Simulation summary

Q: What does r2SCAN shifted to the HSE06 gap give for CmP$_3$O$_9$·3H$_2$O in P$\bar{6}$, #174?
A: The n(E ⊥ c) at 589 nm is 1.58 and the refractive index n$_c$ at 589 nm is 1.63.